Task: estimate the r2SCAN+rVV10 shifted to the HSE06 gap result for C9H12Cu2N8O3 (space group P-1, No. 2).
Answer: n∞ 1.70, high-frequency dielectric constant 2.88, n at 589 nm 1.72, Δn(λ → ∞) 0.278, 589 nm birefringence 0.300 and Abbe number 36

Task: estimate the r2SCAN shifted to the HSE06 gap result for KTh2V3O12 (space group C2/c).
Answer: n∞ 2.02, high-frequency dielectric constant 4.07, n at 589 nm 2.07, Δn(λ → ∞) 0.120, 589 nm birefringence 0.132 and Abbe number 28

Q: What does r2SCAN+rVV10 shifted to the HSE06 gap give for Sb2CNH3F14 (space group P21/m)?
A: The n∞ is 1.43, the high-frequency dielectric constant is 2.04, the n at 589 nm is 1.43, the Δn(λ → ∞) is 0.011, the 589 nm birefringence is 0.011 and the Abbe number is 89.

Task: estimate the r2SCAN+U shifted to the HSE06 gap result for RbSrUCl6 (space group P-31c, No. 163).
Answer: n∞ 1.62, high-frequency dielectric constant 2.62, n at 589 nm 1.65, Δn(λ → ∞) 0.024, 589 nm birefringence 0.028 and Abbe number 24

Q: What does r2SCAN+rVV10 shifted to the HSE06 gap give for K2Cu2ZrTe4 (space group C222, No. 21)?
A: The n∞ is 2.66, the high-frequency dielectric constant is 7.05, the n at 589 nm is 3.10, the Δn(λ → ∞) is 0.094, the 589 nm birefringence is 0.114 and the photon energy at which the direct absorption coefficient reaches 1 μm⁻¹ is 2.27 eV.

Q: What does r2SCAN+rVV10 shifted to the HSE06 gap give for AgMn2InTe4 (space group I-42m, No. 121)?
A: The n∞ is 2.76, the high-frequency dielectric constant is 7.60, the n at 589 nm is 3.31, the Δn(λ → ∞) is 0.011, the 589 nm birefringence is 0.024 and the photon energy at which the direct absorption coefficient reaches 1 μm⁻¹ is 2.16 eV.

Q: What does r2SCAN+rVV10 shifted to the HSE06 gap give for CsRbPb2Bi2 (space group Imm2)?
A: The n∞ is 4.24, the high-frequency dielectric constant is 18.0, the n at 589 nm is 3.80, the Δn(λ → ∞) is 0.474, the 589 nm birefringence is 2.305 and the photon energy at which the direct absorption coefficient reaches 1 μm⁻¹ is 1.10 eV.

Q: What does r2SCAN shifted to the HSE06 gap give for calcium metagermanate perovskite (space group Pnma, No. 62)?
A: The n∞ is 1.95, the high-frequency dielectric constant is 3.78, the n at 589 nm is 1.98, the Δn(λ → ∞) is 0.010, the 589 nm birefringence is 0.011 and the Abbe number is 38.

Task: estimate the r2SCAN+rVV10 shifted to the HSE06 gap result for C5H8CuO5 (space group P21/c).
Answer: n∞ 1.62, high-frequency dielectric constant 2.64, n at 589 nm 1.64, Δn(λ → ∞) 0.148, 589 nm birefringence 0.159 and Abbe number 46

Task: estimate the r2SCAN shifted to the HSE06 gap result for ordered Sr1.5Ca0.5PuN3 (space group C2/m, No. 12).
Answer: n∞ 2.67, high-frequency dielectric constant 7.10, n at 589 nm 2.81, Δn(λ → ∞) 0.416, 589 nm birefringence 0.283 and photon energy at which the direct absorption coefficient reaches 1 μm⁻¹ 1.56 eV

Q: What does r2SCAN+rVV10 shifted to the HSE06 gap give for InGa2I3 (space group I4/mmm, No. 139)?
A: The n∞ is 2.82, the high-frequency dielectric constant is 7.97, the n at 589 nm is 3.33, the Δn(λ → ∞) is 0.010, the 589 nm birefringence is 0.031 and the photon energy at which the direct absorption coefficient reaches 1 μm⁻¹ is 1.59 eV.

Q: What does r2SCAN shifted to the HSE06 gap give for gallium phosphite (space group P63/m, No. 176)?
A: The n∞ is 1.61, the high-frequency dielectric constant is 2.61, the n at 589 nm is 1.63, the Δn(λ → ∞) is 0.023, the 589 nm birefringence is 0.023 and the Abbe number is 70.

Q: What does r2SCAN+rVV10 shifted to the HSE06 gap give for PuBr3Cl (space group Imma, No. 74)?
A: The n∞ is 2.11, the high-frequency dielectric constant is 4.47, the n at 589 nm is 2.34, the Δn(λ → ∞) is 0.448, the 589 nm birefringence is 0.750 and the photon energy at which the direct absorption coefficient reaches 1 μm⁻¹ is 1.88 eV.

Q: What does r2SCAN shifted to the HSE06 gap give for Lu2ZnO4 (space group C2/m, No. 12)?
A: The n∞ is 1.93, the high-frequency dielectric constant is 3.74, the n at 589 nm is 1.96, the Δn(λ → ∞) is 0.038, the 589 nm birefringence is 0.040 and the Abbe number is 43.

Task: estimate the r2SCAN+U shifted to the HSE06 gap result for Na2LiCeI6 (space group R3, No. 146).
Answer: n∞ 1.81, high-frequency dielectric constant 3.28, n at 589 nm 1.85, Δn(λ → ∞) 0.004, 589 nm birefringence 0.005 and Abbe number 32

Q: What does r2SCAN shifted to the HSE06 gap give for NbB5O10 (space group P21/c)?
A: The n∞ is 1.63, the high-frequency dielectric constant is 2.65, the n at 589 nm is 1.65, the Δn(λ → ∞) is 0.057, the 589 nm birefringence is 0.062 and the Abbe number is 40.

Q: What does r2SCAN+rVV10 shifted to the HSE06 gap give for InGa2As3 (space group Cc, No. 9)?
A: The n∞ is 3.33, the high-frequency dielectric constant is 11.1, the n at 589 nm is 3.82, the Δn(λ → ∞) is 0.011, the 589 nm birefringence is 0.011 and the photon energy at which the direct absorption coefficient reaches 1 μm⁻¹ is 1.08 eV.

Q: What does r2SCAN shifted to the HSE06 gap give for ordered Cs0.5K0.5C (space group Pnma, No. 62)?
A: The n∞ is 1.70, the high-frequency dielectric constant is 2.89, the n at 589 nm is 1.73, the Δn(λ → ∞) is 0.160, the 589 nm birefringence is 0.181 and the Abbe number is 28.

Q: What does r2SCAN shifted to the HSE06 gap give for Na4U3NpN8 (space group R-3m, No. 166)?
A: The n∞ is 2.51, the high-frequency dielectric constant is 6.29, the n at 589 nm is 2.89, the Δn(λ → ∞) is 0.525, the 589 nm birefringence is 0.829 and the photon energy at which the direct absorption coefficient reaches 1 μm⁻¹ is 2.12 eV.

Task: estimate the r2SCAN shifted to the HSE06 gap result for montebrasite (LiAl(PO4)(OH)).
Answer: n∞ 1.61, high-frequency dielectric constant 2.58, n at 589 nm 1.62, Δn(λ → ∞) 0.025, 589 nm birefringence 0.025 and Abbe number 96
In the lab, LiAl(PO4)(OH) (P-1) shows a refractive index of 1.6211 (at 589 nm, least principal value).

Q: What does r2SCAN+rVV10 shifted to the HSE06 gap give for Rb3LuCl6 (space group R-3, No. 148)?
A: The n∞ is 1.61, the high-frequency dielectric constant is 2.58, the n at 589 nm is 1.63, the Δn(λ → ∞) is 0.006, the 589 nm birefringence is 0.007 and the Abbe number is 46.

Task: estimate the r2SCAN shifted to the HSE06 gap result for SrAlIO6 (space group P-31c, No. 163).
Answer: n∞ 1.75, high-frequency dielectric constant 3.08, n at 589 nm 1.78, Δn(λ → ∞) 0.035, 589 nm birefringence 0.039 and Abbe number 49

Q: What does r2SCAN shifted to the HSE06 gap with spin–orbit coupling give for CaMgBiI (space group R-3m, No. 166)?
A: The n∞ is 2.69, the high-frequency dielectric constant is 7.25, the n at 589 nm is 3.25, the Δn(λ → ∞) is 0.069, the 589 nm birefringence is 0.219 and the photon energy at which the direct absorption coefficient reaches 1 μm⁻¹ is 1.81 eV.

Q: What does r2SCAN shifted to the HSE06 gap give for Cs2NaIrF6 (space group R-3m, No. 166)?
A: The n∞ is 1.57, the high-frequency dielectric constant is 2.45, the n at 589 nm is 1.58, the Δn(λ → ∞) is 0.003, the 589 nm birefringence is 0.004 and the Abbe number is 74.

Q: What does r2SCAN+rVV10 shifted to the HSE06 gap give for ZrSnCl6 (space group R-3, No. 148)?
A: The n∞ is 2.12, the high-frequency dielectric constant is 4.48, the n at 589 nm is 2.25, the Δn(λ → ∞) is 0.021, the 589 nm birefringence is 0.037 and the Abbe number is 9.8.

Q: What does r2SCAN shifted to the HSE06 gap with spin–orbit coupling give for Co3IrSb12 (space group R-3)?
A: The n∞ is 4.74, the high-frequency dielectric constant is 22.4, the n at 589 nm is 5.73, the Δn(λ → ∞) is 0.198, the 589 nm birefringence is 0.114 and the photon energy at which the direct absorption coefficient reaches 1 μm⁻¹ is 0.52 eV.

Task: estimate the r2SCAN shifted to the HSE06 gap result for SrPbHg2F8 (space group I-4m2, No. 119).
Answer: n∞ 1.73, high-frequency dielectric constant 2.99, n at 589 nm 1.77, Δn(λ → ∞) 0.001, 589 nm birefringence 0.002 and Abbe number 28

Q: What does r2SCAN+rVV10 shifted to the HSE06 gap give for CuInZrTe3 (space group P21/m, No. 11)?
A: The n∞ is 4.24, the high-frequency dielectric constant is 18.0, the n at 589 nm is 4.40, the Δn(λ → ∞) is 0.628, the 589 nm birefringence is 0.368 and the photon energy at which the direct absorption coefficient reaches 1 μm⁻¹ is 0.48 eV.

Task: estimate the r2SCAN shifted to the HSE06 gap result for Sr2HfSnO6 (space group Fm-3m, No. 225).
Answer: n∞ 1.92, high-frequency dielectric constant 3.67, n at 589 nm 1.94, Abbe number 46, photon energy at which the direct absorption coefficient reaches 1 μm⁻¹ 6.42 eV and computed absorption onset relative to the band gap 0.65 eV

Task: estimate the r2SCAN+rVV10 shifted to the HSE06 gap result for Rb4Ac3BiS8 (space group R-3m, No. 166).
Answer: n∞ 2.23, high-frequency dielectric constant 4.96, n at 589 nm 2.36, Δn(λ → ∞) 0.123, 589 nm birefringence 0.160 and Abbe number 12

Q: What does r2SCAN+rVV10 shifted to the HSE06 gap give for CaSn5Se6 (space group C2/m, No. 12)?
A: The n∞ is 4.68, the high-frequency dielectric constant is 21.9, the n at 589 nm is 4.89, the Δn(λ → ∞) is 0.185, the 589 nm birefringence is 0.244 and the photon energy at which the direct absorption coefficient reaches 1 μm⁻¹ is 0.65 eV.

Q: What does r2SCAN+rVV10 shifted to the HSE06 gap give for C15H13ClN2O3 (space group P-1, No. 2)?
A: The n∞ is 1.90, the high-frequency dielectric constant is 3.61, the n at 589 nm is 2.02, the Δn(λ → ∞) is 0.640, the 589 nm birefringence is 0.824 and the Abbe number is 7.9.